First-principles data

r²SCAN run on CaHg3 [P63/mmc] finished: cell volume = 195.9 Å³, number of formula units Z = 2
r²SCAN run on Th2Se3 [Pmc21] finished: cell volume = 275.1 Å³, number of formula units Z = 2, volume per atom = 27.51 Å³
r²SCAN run on HfSiO4 [I41/amd] finished: cell volume = 258.0 Å³, number of atoms in the cell = 24
r²SCAN run on Pd3In [Pm-3m] finished: cell volume (Z = 1) = 63.94 Å³
PET-OMat-S+D3(BJ) (machine-learned potential) run on AlB3N4 [Imm2] finished: cell volume (Z = 2) = 169.9 Å³
r²SCAN run on Mg3Mn2Al3 [P4/mmm] finished: cell volume = 136.2 Å³, number of formula units Z = 1
SevenNet-0 (machine-learned potential) run on MgZnZr2P4O16 [C2/m] finished: cell volume = 599.8 Å³, number of formula units Z = 2, volume per atom = 12.49 Å³
GGA-PBEsol run on LaYC4 [Cmmm] finished: cell volume (12 atoms) = 180.8 Å³
r2SCAN+D3(BJ) run on ordered Bi2Te1.5S1.5 [Cm] finished: cell volume (20 atoms) = 621.9 Å³
r²SCAN run on defect chalcopyrite CdIn2Te4 finished: cell volume (Z = 2) = 508.8 Å³
r²SCAN run on Ti2O [I41/amd] finished: cell volume (Z = 4) = 147.0 Å³
rev-vdW-DF2 run on BN [P-6m2] finished: cell volume (4 atoms) = 35.36 Å³
r2SCAN+rVV10 run on ErAsSe [P4/nmm] finished: cell volume = 127.7 Å³, number of formula units Z = 2
PET-OMAD-S (machine-learned potential) run on CsZnP [P63/mmc] finished: cell volume = 164.2 Å³, number of formula units Z = 2
PET-OMat-S (machine-learned potential) run on SrCuPtGe2 [I-4m2] finished: cell volume = 197.8 Å³, number of formula units Z = 2
MACE-MPA-0 (machine-learned potential) run on CdMgSSe [P3m1] finished: cell volume = 106.9 Å³, number of formula units Z = 1
GGA-PBEsol run on elpasolite Cs2KTbCl6 finished: cell volume = 1371 Å³, number of atoms in the cell = 40
r²SCAN run on BaAuPb6 [P4/mmm] finished: cell volume (Z = 1) = 269.0 Å³
r²SCAN run on LiReO4 [I41/a] finished: cell volume = 302.6 Å³, number of atoms in the cell = 24, volume per atom = 12.61 Å³
r²SCAN run on ordered Mg4Ta0.125Nb1.875O9 [P3] finished: cell volume = 1291 Å³, number of atoms in the cell = 120, volume per atom = 10.76 Å³
HSEsol run on RbSc(SeO3)2 [P63mc] finished: cell volume (20 atoms) = 327.6 Å³, volume per atom = 16.38 Å³
DFT-LDA run on V3RuN [Pm-3m] finished: cell volume = 56.69 Å³, number of formula units Z = 1
GGA-PBEsol run on CoPdP [P4/nmm] finished: cell volume (Z = 2) = 72.97 Å³
r2SCAN+rVV10 run on Y6GaTe5 [C2/m] finished: cell volume = 687.6 Å³, number of formula units Z = 2
MS-PBEl run on Sc3Ag2Zn [P4/mmm] finished: cell volume = 118.5 Å³, number of formula units Z = 1, volume per atom = 19.74 Å³
r²SCAN run on HfZnGe2 [P4/nmm] finished: cell volume (8 atoms) = 135.2 Å³
r²SCAN run on Sr3Mg2 [P4/mbm] finished: cell volume = 427.1 Å³, number of formula units Z = 2, volume per atom = 42.71 Å³
AM05 run on CuInSTe [I212121] finished: cell volume (16 atoms) = 411.1 Å³, volume per atom = 25.69 Å³
r²SCAN run on MgZn2HgSe2Te2 [Pm] finished: cell volume (8 atoms) = 225.4 Å³
r2SCAN+D3(BJ) run on LaAgGa [P63/mmc] finished: cell volume (6 atoms) = 141.8 Å³
r2SCAN+rVV10 run on Cs2HfP2 [Ibam] finished: cell volume (20 atoms) = 732.0 Å³
DFT-LDA run on Ga2TeSe [R3m] finished: cell volume (hexagonal axes) = 313.7 Å³, number of formula units Z = 3, volume per atom = 26.14 Å³